Computed values

Task: estimate the PBEsol+SOC result for cubic Ir1 La1 Si1 (P2$_1$3).
Answer: plasma energy 2.2 eV, root mean square Fermi speed 0.33 ×10⁶ m/s, states of both spins at Fermi level 0.35 per eV per atom, electron phonon coupling lambda 0.38, transport electron phonon coupling 0.37 and phonon energy below which half of the transport coupling lies 9.1 meV

Q: What does PBEsol+SOC give for rhombohedral Cu1 Ir3 (R$\bar{3}$m)?
A: The plasma energy is 6.8 eV, the root mean square Fermi speed is 0.56 ×10⁶ m/s, the coupling weighted logarithmic mean phonon energy is 18 meV, the coupling weighted root mean square phonon energy is 19 meV, the lambda times mean square phonon energy is 110 meV² and the phonon energy below which half of lambda lies is 18 meV.

Task: estimate the DFT (r2SCAN) result for hexagonal Au2 Ba1 (P6/mmm).
Answer: plasma energy 4.2 eV, root mean square Fermi speed 0.84 ×10⁶ m/s, states of both spins at Fermi level 0.27 per eV per atom, electron phonon coupling lambda 0.29, transport electron phonon coupling 0.29 and phonon energy below which half of the transport coupling lies 5.5 meV

Q: What does PBEsol+SOC give for cubic Ir7 Sc4 Si6 (Im$\bar{3}$m)?
A: The plasma energy is 2.5 eV, the root mean square Fermi speed is 0.28 ×10⁶ m/s, the states of both spins at Fermi level is 0.45 per eV per atom, the electron phonon coupling lambda is 0.32, the transport electron phonon coupling is 0.34 and the phonon energy below which half of the transport coupling lies is 18 meV.

Q: What does PBEsol+SOC give for orthorhombic Pt3 Ta1 (Pmmn)?
A: The plasma energy is 3.1 eV, the root mean square Fermi speed is 0.33 ×10⁶ m/s, the states of both spins at Fermi level is 0.52 per eV per atom, the electron phonon coupling lambda is 0.37, the transport electron phonon coupling is 0.36 and the phonon energy below which half of the transport coupling lies is 14 meV.

Task: estimate the DFT (r2SCAN) result for tetragonal Ag1 Cu3 (P4/mmm).
Answer: plasma energy 8.7 eV, root mean square Fermi speed 1.16 ×10⁶ m/s, states of both spins at Fermi level 0.28 per eV per atom, electron phonon coupling lambda 0.16, transport electron phonon coupling 0.16 and phonon energy below which half of the transport coupling lies 14 meV

Q: What does DFT (PBEsol) give for tetragonal Fe5 Ir1 (P4/mmm)?
A: The plasma energy (carriers by spin, majority) is 4.0 eV, the states at Fermi level (carriers by spin, majority) is 0.56 per eV per atom, the electron phonon coupling lambda (carriers by spin, majority) is 0.35, the transport electron phonon coupling (carriers by spin, majority) is 0.36, the plasma energy (carriers by spin, minority) is 2.6 eV and the states at Fermi level (carriers by spin, minority) is 0.44 per eV per atom.

Task: estimate the DFT (r2SCAN) result for trigonal In3 Pd2 (P$\bar{3}$m1).
Answer: plasma energy 5.8 eV, root mean square Fermi speed 0.98 ×10⁶ m/s, states of both spins at Fermi level 0.27 per eV per atom, electron phonon coupling lambda 0.25, transport electron phonon coupling 0.25 and phonon energy below which half of the transport coupling lies 12 meV

Q: What does PBEsol+SOC give for orthorhombic Ta1 W1 (Imma)?
A: The plasma energy is 6.7 eV, the root mean square Fermi speed is 0.65 ×10⁶ m/s, the coupling weighted logarithmic mean phonon energy is 17 meV, the coupling weighted root mean square phonon energy is 18 meV, the lambda times mean square phonon energy is 110 meV² and the phonon energy below which half of lambda lies is 18 meV.

Task: estimate the DFT (r2SCAN) result for tetragonal S1 V3 (I$\bar{4}$2m).
Answer: plasma energy (a) 1.7 eV and plasma energy (c) 2.4 eV

Q: What does DFT (r2SCAN) give for rhombohedral Cs1 Ga7 (R$\bar{3}$m)?
A: The plasma energy is 2.6 eV, the root mean square Fermi speed is 0.53 ×10⁶ m/s, the coupling weighted logarithmic mean phonon energy is 9.7 meV, the coupling weighted root mean square phonon energy is 14 meV, the lambda times mean square phonon energy is 120 meV² and the phonon energy below which half of lambda lies is 8.8 meV.

Task: estimate the DFT (r2SCAN) result for BaRu2Ge2 (Fddd).
Answer: plasma energy (a) 1.7 eV, plasma energy (b) 2.0 eV and plasma energy (c) 1.2 eV

Task: estimate the DFT (r2SCAN) result for AlB2-type BaGa$_2$.
Answer: plasma energy (a) 3.4 eV and plasma energy (c) 1.7 eV

Task: estimate the DFT (r2SCAN) result for rhombohedral Al2 Li3 (R$\bar{3}$m).
Answer: plasma energy 5.3 eV, root mean square Fermi speed 0.98 ×10⁶ m/s, states of both spins at Fermi level 0.18 per eV per atom, electron phonon coupling lambda 0.28, transport electron phonon coupling 0.28 and phonon energy below which half of the transport coupling lies 26 meV